| Crystal | Functional | Result |
|---|---|---|
| Ni₂Si(101) (Pnma) on a GeO₂(100) (P4₂/mnm) substrate | r2SCAN+rVV10 | shortest interatomic distance across the interface 1.62 Å; interface dipole (ID) -0.77 eV |
| W₂B(001) (I4/mcm) on an Al₅C₃N(0001) (P6₃/mmc) substrate | r2SCAN+rVV10 | shortest interatomic distance across the interface 2.28 Å; interface dipole (ID) 2.01 eV |
| MoP(101̄0) (P6̄m2) on a GaN(101̄0) (P6₃mc) substrate | r2SCAN+rVV10 | shortest interatomic distance across the interface 1.80 Å; interface dipole (ID) 1.78 eV |
| SiO₂(100) (P4₁2₁2) on a Zn₂SnO₄(100) (Imma) [spinel (110)] substrate, fit 2 | r2SCAN+rVV10 | shortest interatomic distance across the interface 1.61 Å |
| SiO₂(101̄0) (P3₂21) on an YTaO₄(001) (P2/c) substrate | r2SCAN+rVV10 | shortest interatomic distance across the interface 1.62 Å |
| HfB₂(0001) (P6/mmm) on a SrP(101̄0) (P6̄2m) substrate | r2SCAN+rVV10 | shortest interatomic distance across the interface 2.00 Å; interface dipole (ID) 3.94 eV |
| CoAl(111) (Pm3̄m) on an Ag₂BaGeS₄(100) (I4̄2m) substrate | r2SCAN+rVV10 | shortest interatomic distance across the interface 2.15 Å; interface dipole (ID) -0.614 eV |
| P21/m In6S7(001) on P4mm BaTiO3(210) | r2SCAN+rVV10 | shortest interatomic distance across the interface 2.02 Å |